Simulation summary

At the r2SCAN level, Au2SnSb in P63/mmc shows a conventional cell volume of 185.8 Å³ and a number of formula units Z of 2.
At the PET-OMat-S (machine-learned potential) level, TiNi2Si3 in R3m, #160 shows a conventional cell volume (hexagonal axes) of 249.9 Å³, a number of formula units Z of 3 and a volume per atom of 13.88 Å³.